When the La-Pd-Ga compound LaPdGa$_{3}$ [I$\bar{4}$m2] is calculated with the RPA on formation and cohesion (on r2SCAN's orbitals), the formation energy by the RPA is -0.744 eV per atom.